Simulation summary

formula; symmetry; case; method; remark; result; expt.
Mg₂Ir intermetallic; I4/mmm, no. 139; -; DFT-r2SCAN; -; "E_hull 16 meV atom⁻¹; atomisation energy per atom 3.87 eV per atom; N(E_F) 0.29 per eV per atom; band value of the electronic specific heat coefficient 2.01 mJ/(mol K²); crystal density 8.07 g cm⁻³; DFT+SOC formation energy -0.331 eV per atom"; -
TaRu₂In intermetallic; Fm3̄m, no. 225; -; PBEsol+DMFT; -; Sommerfeld coefficient γ 0.820 mJ/(mol K²); -
HfZr₃O (hafnium zirconium oxide); P1, no. 1; -; a learned potential, quasi-harmonic to first order, at constant pressure, without any electrons' part, on a structure that the potential relaxed and DFT didn't; -; C_p at 300 K (MLIP) 114.0 J/(mol K); -
HfWSi (hafnium tungsten silicide); Pnma, no. 62; -; PET-OMAD-S (machine-learned potential); -; "lowest Γ-point phonon frequency excluding acoustic modes (imaginary reported as negative) 99.64 cm-1; directionally averaged linear coefficient of thermal expansion (CTE) at 300 K 6.643 ppm/K; average Grüneisen parameter at 300 K 1.667; C_p(300 K) 67.98 J/(mol K); entropy S at T = 298.15 K 86.94 J/(mol K)"; -
La5Cu6O4S7; Imma; -; DFT-r2SCAN; -; "E_hull 10 meV atom⁻¹; atomisation energy per atom 5.39 eV per atom; N(E_F) 0.23 per eV per atom; band value of the electronic specific heat coefficient 12.1 mJ/(mol K²); crystal density 5.83 g cm⁻³"; -
WRh5; Cmmm; -; DFT-r2SCAN; -; "E_hull 0.0 meV atom⁻¹; atomisation energy per atom 6.06 eV per atom; N(E_F) 0.71 per eV per atom; band value of the electronic specific heat coefficient 10.02 mJ/(mol K²); crystal density 13.8 g cm⁻³; DFT+SOC formation energy -0.196 eV per atom"; -
Cu₂NiSe₄ (copper nickel selenide); P1̄, no. 2; -; DFT-r2SCAN; -; "E_hull 64 meV atom⁻¹; atomisation energy per atom 3.41 eV per atom; N(E_F) 0.49 per eV per atom; band value of the electronic specific heat coefficient 8.12 mJ/(mol K²); crystal density 6.63 g cm⁻³"; -
FePd₂ intermetallic; I4/mmm, no. 139; -; DFT-r2SCAN; -; "E_hull 5 meV atom⁻¹; atomisation energy per atom 4.44 eV per atom; N(E_F) 0.49 per eV per atom; band value of the electronic specific heat coefficient 3.48 mJ/(mol K²); crystal density 10.36 g cm⁻³"; -
Ti₃InGa₂ intermetallic; P4/mmm, no. 123; -; DFT-r2SCAN; -; "E_hull 23 meV atom⁻¹; atomisation energy per atom 4.12 eV per atom; N(E_F) 0.60 per eV per atom; band value of the electronic specific heat coefficient 8.46 mJ/(mol K²); crystal density 6.63 g cm⁻³"; -
CrNi6Ir; I4/mmm; -; DFT-r2SCAN; -; "E_hull 57 meV atom⁻¹; atomisation energy per atom 4.82 eV per atom; N(E_F) 1.28 per eV per atom; band value of the electronic specific heat coefficient 24.08 mJ/(mol K²); crystal density 10.96 g cm⁻³; DFT+SOC formation energy -0.007 eV per atom"; -
WTiMoS₆ (tungsten titanium molybdenum sulfide); P3m1, no. 156; -; PBEsol+DMFT; -; Sommerfeld coefficient γ 3.546 mJ/(mol K²); -
Y₃Pd₃Zn intermetallic; Cmcm, no. 63; -; DFT-r2SCAN; -; "E_hull 43 meV atom⁻¹; atomisation energy per atom 4.55 eV per atom; N(E_F) 0.66 per eV per atom; band value of the electronic specific heat coefficient 10.85 mJ/(mol K²); crystal density 7.23 g cm⁻³"; -
CaPt2AlSn; P4/nmm; -; DFT-r2SCAN; -; "E_hull 118 meV atom⁻¹; atomisation energy per atom 4.99 eV per atom; N(E_F) 0.53 per eV per atom; band value of the electronic specific heat coefficient 6.30 mJ/(mol K²); crystal density 9.44 g cm⁻³; DFT+SOC formation energy -0.905 eV per atom"; -
NbSSe₂Te₃Zr₂; Cm, no. 8; -; PBEsol+DMFT; -; Sommerfeld coefficient γ 10.053 mJ/(mol K²); -
ZrCo7; Fm-3m; on the lattice of ZrIr7; PBEsol+DMFT; -; Sommerfeld coefficient γ 335.28 mJ/(mol K²); -
V₃CoRh₂ intermetallic; Cmmm, no. 65; -; DFT-r2SCAN; -; "E_hull 69 meV atom⁻¹; atomisation energy per atom 5.21 eV per atom; N(E_F) 0.86 per eV per atom; band value of the electronic specific heat coefficient 12.18 mJ/(mol K²); crystal density 8.92 g cm⁻³"; -
TiRh3Zn2; P4/mmm; -; DFT-r2SCAN; -; "E_hull 41 meV atom⁻¹; atomisation energy per atom 4.69 eV per atom; N(E_F) 0.34 per eV per atom; band value of the electronic specific heat coefficient 4.74 mJ/(mol K²); crystal density 9.82 g cm⁻³"; -
BaFeRhP₂ (barium iron rhodium phosphide); I4̄m2, no. 119; -; PBEsol+DMFT; -; Sommerfeld coefficient γ 5.575 mJ/(mol K²); -
K2NiAs2; Cmcm; -; r²SCAN+rVV10; -; "isochoric molar heat capacity at 50 K 51.0 J/(mol K); isochoric molar heat capacity at 100 K 90.5 J/(mol K); isochoric molar heat capacity at 200 K 113.5 J/(mol K); isochoric molar heat capacity at 298 K 119.5 J/(mol K); isochoric molar heat capacity at 600 K 123.5 J/(mol K); isochoric molar heat capacity at 1000 K 124.0 J/(mol K)"; -
Rh3CuGa2; P-3m1; -; DFT-r2SCAN; -; "E_hull 0.0 meV atom⁻¹; atomisation energy per atom 4.88 eV per atom; N(E_F) 0.44 per eV per atom; band value of the electronic specific heat coefficient 6.24 mJ/(mol K²); crystal density 10.73 g cm⁻³"; -
TaMnGe; Pnma; -; DFT-r2SCAN; -; "E_hull 0.0 meV atom⁻¹; atomisation energy per atom 5.36 eV per atom; N(E_F) 0.33 per eV per atom; band value of the electronic specific heat coefficient 2.37 mJ/(mol K²); crystal density 11.62 g cm⁻³; DFT+SOC formation energy -0.338 eV per atom"; -
Co₂TiSi₂ (cobalt titanium silicide); I4/mmm, no. 139; using the Co₂HfSi₂ cell parameters; PBEsol+DMFT; -; Sommerfeld coefficient γ 8.990 mJ/(mol K²); -
Cs₅Pb₂S₄ (cesium lead sulfide); C2/m, no. 12; -; r²SCAN+rVV10; -; "E_hull 77 meV atom⁻¹; atomisation energy per atom 3.07 eV per atom; N(E_F) 0.06 per eV per atom; band value of the electronic specific heat coefficient 1.6 mJ/(mol K²); crystal density 4.72 g cm⁻³; DFT+SOC formation energy -1.016 eV per atom"; -
BCa₂PPt₆; Pmmn, no. 59; -; DFT-r2SCAN; -; "E_hull 52 meV atom⁻¹; atomisation energy per atom 5.62 eV per atom; N(E_F) 0.33 per eV per atom; band value of the electronic specific heat coefficient 7.7 mJ/(mol K²); crystal density 12.56 g cm⁻³; DFT+SOC formation energy -0.795 eV per atom"; -
WPtRh intermetallic; I4mm, no. 107; -; PBEsol+DMFT; -; Sommerfeld coefficient γ 5.748 mJ/(mol K²); -
Sr2TmRuO6; P21/c; -; DFT-r2SCAN; -; "isochoric molar heat capacity at 50 K 41 J/(mol K); isochoric molar heat capacity at 100 K 99 J/(mol K); isochoric molar heat capacity at 200 K 169 J/(mol K); isochoric molar heat capacity at 298 K 202 J/(mol K); isochoric molar heat capacity at 600 K 235 J/(mol K); isochoric molar heat capacity at 1000 K 244 J/(mol K)"; -
thallium chromate (Tl₂CrO₄); C2/m, no. 12; -; DFT-r2SCAN; -; "isochoric molar heat capacity at 50 K 68.6 J/(mol K); isochoric molar heat capacity at 100 K 95.2 J/(mol K); isochoric molar heat capacity at 200 K 123.2 J/(mol K); isochoric molar heat capacity at 298 K 139.3 J/(mol K); isochoric molar heat capacity at 600 K 161.7 J/(mol K); isochoric molar heat capacity at 1000 K 169.4 J/(mol K)"; -
rock-salt rubidium chloride (RbCl); -; -; PET-OMAD-S (machine-learned potential); -; "directionally averaged linear coefficient of thermal expansion (CTE) at 300 K 37.81 ppm/K; average Grüneisen parameter at 300 K 1.581; C_p(300 K) 51.66 J/(mol K); entropy S at T = 298.15 K 95.96 J/(mol K)"; linear thermal expansion coefficient = 36 10⁻⁶/K (NaCl type), Grüneisen parameter = 0 (NaCl structure, low-temperature limit (T to 0 K)), heat capacity = 12.3 cal/(mol K) (298 K), standard entropy = 95.2 J/(mol K) (cubic, 298 K)
Rh₃NiAl₂ intermetallic; P4/mmm, no. 123; -; PBEsol+DMFT; -; Sommerfeld coefficient γ 35.904 mJ/(mol K²); -
C:H glass (56 at.% C and 44 at.% H, 2.308 g/cm3); -; -; r²SCAN+rVV10; "a learned potential made the glass; the glass is under strong stress"; "vibrational contribution to the entropy at 300 K 0.433 k_B per atom; zero point energy E_ZP 244 meV atom⁻¹"; -
Ru₃CoPt₂Ni₂ intermetallic; Pmmm, no. 47; -; PBEsol+DMFT; -; Sommerfeld coefficient γ 58.288 mJ/(mol K²); -
TiFe₆Ga₆ intermetallic; Immm, no. 71; -; DFT-r2SCAN; -; "E_hull 0.0 meV atom⁻¹; atomisation energy per atom 4.04 eV per atom; N(E_F) 0.42 per eV per atom; band value of the electronic specific heat coefficient 13.0 mJ/(mol K²); crystal density 7.48 g cm⁻³"; -